Computed values

According to r2SCAN meta-GGA, Fe7Ir3PdNi3 in P4mm (remark: doubtful) has a volume of 12.6 Å³/atom.

According to r2SCAN with HSE06 band edges, an O monovacancy in BaLa2Sc2O7 in P42/mnm (on the 8j site with fractional coordinates 0.3, 0.3, 0.29) (remark: further charges may be stable) has a unpaired electrons (charge +2) of 0.00, a unpaired electrons (charge +1) of 1 and a unpaired electrons (charge 0) of 0.00.

According to r2SCAN meta-GGA, CoIrSi in Pnma has a site moments (Co) of 1.45 μB, a site moments (Ir) of 0.10 μB and a site moments (Si) of -0.04 μB.

According to r2SCAN meta-GGA, BaPt2GeSb in P21/m has a shear modulus of 23.1 GPa, a Young's modulus of 64.0 GPa, a Poisson ratio of 0.38, a density of 10.6 g/cm³ and a hydrostatic bulk modulus of 90.3 GPa.

According to DFT (PBEsol), anti-CdCl2-type Y2C (applied [0001]–[11-20] shear of +5.4%) has a density of states within about 0.2 eV of the Fermi level of 0.916 states/eV per atom, a mean Fermi velocity of 2.308 10⁵ m/s, an energy relative to the unstrained cell of 2.146 meV/atom and a shear stress of 0.600 GPa.

At the r2SCAN meta-GGA level, weberite-type Y3TaO7 in C2221 shows a mean linear thermal expansion (1300 K) of 5.7 ppm/K.

At the r2SCAN+U and HSE06 level, CuCoO3 in R-3 shows a static permittivity of 13.9.

At the SevenNet-0 (machine-learned potential) level, Sn3Si7 in I-4m2 (-1.5% biaxial strain in the (001) plane) (remark: doubtful: it relaxed to a cell whose proportions differ from the given one's by over 8%) shows a volume of 23.8 Å³/atom.

At the rev-vdW-DF2 level, Li2PbGeS4 in I-42m shows a volume of 20.8 Å³/atom.

According to MACE-MPA-0 (machine-learned potential), Zr4Ti3NbGe4 in I-42m has a bulk modulus of 133 GPa.

At the HSE06 hybrid DFT level, a neutral H monovacancy (site 1 of 2) in α-CaB2H8 in Fddd (44-atom simulation cell, with respect to the elemental phases) shows a defect formation energy of 1.87 eV.

According to r2SCAN meta-GGA, BaIr2GeB in I4mm has a colour CIELAB (L*) of 67, a colour CIELAB (a*) of -1, a colour CIELAB (b*) of 3 and a colour CIELAB (C*) of 3.

According to HSE06 hybrid DFT, Te on In's site in In6TeO12 in R-3 has a transition level above valence band (+3/+1) of 1.76 eV and a transition level below conduction band (+3/+1) of 1.11 eV.

According to r2SCAN meta-GGA, ZrNbAlC (11-20) in P-6m2 (4.8 Å slab) has a mean distance to the nearest neighbour of 2.276 Å, a distance between the film's outermost nuclei of 3.359 Å and a shortest distance between two atoms of 2.049 Å.

At the r2SCAN+rVV10 level, a Fm-3m CaO(100)/P63/mmc LiNbO2(0001) stack shows a work of separation of 1.38 J/m², a shortest distance across of 1.76 Å and an interface dipole of 0.832 eV.

According to r2SCAN shifted to the HSE06 gap, Li2NdErSe4 in P2/m (remark: 4f levels left out) has a calculated onset above band gap of 0.98 eV, an onset of direct absorption at 10 per μm of 3.33 eV, a direct absorption at 589 nm of 0.00 per μm and an efficiency of an ideal solar cell 0.5 μm thick by direct absorption of 4.6 %.

At the AMSET without the carriers' screening of phonons (r2SCAN's bands fitted to HSE06's, with spin-orbit coupling) level, KLuZnTe3 in Cmcm shows a share of polar phonons in the pure crystal's scattering of holes at 600 K of 98 %, a ratio of the best axis's peak power factor with holes at 600 K by AMSET to the worst axis's at that doping of 8.4, a peak power factor with holes at 600 K by AMSET along the best axis of 8.5 μW/(cm K²), a conductivity with 10¹⁹ holes per cm³ at 600 K by AMSET of 20 S/cm and a mobility with 10¹⁹ holes per cm³ at 600 K by AMSET of 12 cm²/(V s).

According to DD-RSH-CAM, InPSSe3 in P1 has a calculated band gap of 3.07 eV.

At the r2SCAN meta-GGA level, BaNi5Si3 in Cmcm shows a mean Bader basin volume (Ba) of 22.8 Å³, a mean Bader basin volume (Ni) of 13.2 Å³ and a mean Bader basin volume (Si) of 14.1 Å³.

According to r2SCAN + spin-orbit coupling, Cu2Cr3TiS8 in R-3m has an orbital moments (spins along c, Cu) of 0.009 μB and an orbital moments (spins along a, Cu) of 0.012 μB.

According to SevenNet-l3i5 (machine-learned potential), VCr7 in I4/mmm (2 GPa) has a volume of 11.7 Å³/atom.

According to r2SCAN meta-GGA, ZrCo4Ag in F-43m has a nearest neighbours (Co–Co) of 2.41 Å, a nearest neighbours (Co–Ag) of 2.84 Å and a nearest neighbours (Zr–Co) of 2.84 Å.

According to r2SCAN meta-GGA, CaAuZn in Pnma has an interband ε2 (3 eV) of 6.7 and an interband ε2 (5 eV) of 5.2.

At the r2SCAN meta-GGA level, TiVO3 in Pm-3m (remark: not the ground state; doubtful) shows a volume of 10.5 Å³/atom.

According to r2SCAN meta-GGA, Mg3Ir3Ga2B in P-62m has a unscreened plasma energy of free electrons of 3.13 eV, a least unscreened plasma energy over polarisations of 2.18 eV, a lowest plasmon of 19.58 eV, a sunlight absorbed by an opaque piece of 47 %, a daylight through a 10 nm film of 24 % and a width of hyperbolic range of 0.00 eV.

According to r2SCAN meta-GGA, KNaHfF6 in P-31c has a field gradient Vzz (F) of 2.69 ×10²¹ V/m² and a field gradient's asymmetry (F) of 0.20.

According to r2SCAN+rVV10, Ba5PtSe4 in I4/mmm has an energy above hull of 42 meV/atom, a cohesive energy of 4.85 eV/atom, a density of 5.64 g/cm³ and a formation energy with spin-orbit coupling of -2.024 eV/atom.

At the r2SCAN meta-GGA level, NaPH2 in C2/c shows an energy above hull of 0.0 meV/atom, a cohesive energy of 2.55 eV/atom and a density of 1.55 g/cm³.

According to r2SCAN meta-GGA, α-CuGaO2 has a quadrupole coupling size (Ga) of 12.1 MHz, a highest NQR line (Ga) of 6.04 MHz, a field gradient Vzz (O) of 2.01 ×10²¹ V/m², a field gradient's asymmetry (O) of 0.00, a quadrupole coupling size (O) of 1.24 MHz and a highest NQR line (O) of 0.373 MHz.

According to r2SCAN shifted to the HSE06 gap, KIn3S5 in C2/m has a calculated onset above band gap of 0.33 eV, an onset of direct absorption at 10 per μm of 3.19 eV, a direct absorption at 589 nm of 0.00 per μm and an efficiency of an ideal solar cell 0.5 μm thick by direct absorption of 7.1 %.

At the DFT-LDA level, TiNbMo2 in Fm-3m shows an energy of formation of -0.12 eV/atom.

According to r2SCAN+rVV10, Tl3MnSn2Te6 in C2/m has an energy of formation of -0.33 eV/atom.